According to SevenNet-0 (machine-learned potential), Pt2CuAl (space group P4/mmm) has a cell volume V of 56.62 Å³ and a number of formula units Z of 1.
According to r²SCAN+rVV10, orthorhombic Ag1 Ga1 Te3 Zn1 (space group C222) has a cell volume V (Z = 4) of 707.0 Å³.
At the r²SCAN+rVV10 level, orthorhombic Cu1 Na1 S4 Sc2 (space group Cmcm) shows a cell volume V of 598.7 Å³, a number of atoms in the cell of 32 and a volume per atom of 18.71 Å³.
According to HSE06, hexagonal Ac1 N3 Zn3 (space group P6_3/m) has a cell volume V of 216.3 Å³ and a number of atoms in the cell of 14.
According to HSE06, hexagonal Bi1 Na1 Sr1 (space group P-62m) has a cell volume V of 302.1 Å³ and a number of formula units Z of 3.
At the rMS-RPBEl level, RuAuZn2 (space group Fm-3m) shows a cell volume V of 227.0 Å³ and a number of formula units Z of 4.
At the r2SCAN level, orthorhombic Ba1 O6 Sn1 Zr2 (space group Imm2) shows a cell volume V of 295.4 Å³ and a number of formula units Z of 2.
According to LDA, rhombohedral Bi1 Sb1 Te3 (space group R3m) has a cell volume V (hexagonal axes) of 471.8 Å³, a number of formula units Z of 3 and a volume per atom of 31.46 Å³.
According to r2SCAN, hexagonal B2 O7 Sr2 Zn2 (space group P-6) has a cell volume V (Z = 1) of 175.1 Å³.
According to OFR2, tetragonal Cu1 Mg1 Sb2 (space group P4/nmm) has a cell volume V (Z = 2) of 169.8 Å³.
At the r²SCAN+rVV10+SOC level, BaSrPb4Te6 (space group C2/m) shows a cell volume V of 868.9 Å³ and a number of formula units Z of 2.
At the rev-vdW-DF2 level, trigonal Hf1 S2 Te2 W1 (space group P-3m1) shows a cell volume V of 267.4 Å³ and a number of formula units Z of 2.
According to r²SCAN+rVV10, trigonal Te8 V5 (space group P-3m1) has a cell volume V of 326.8 Å³ and a number of atoms in the cell of 13.
According to r2SCAN, As (space group Pm-3m) has a cell volume V of 19.81 Å³, a number of atoms in the cell of 1 and a volume per atom of 19.81 Å³.
According to r²SCAN+rVV10, rhombohedral Nd3 Pt2 (space group R-3) has a cell volume V (hexagonal axes) of 1172 Å³ and a number of atoms in the cell of 45.
According to r²SCAN+D4, HCl (space group Cmc21) has a cell volume V (Z = 4) of 150.5 Å³.